DFT results

An isolated sheet of Bi3InSb2Te9 was studied in HSE06, where its lattice constant a equals 4.312 Å, its b lattice parameter equals 11.47 Å and its thickness t measured between outermost atomic centres equals 7.460 Å.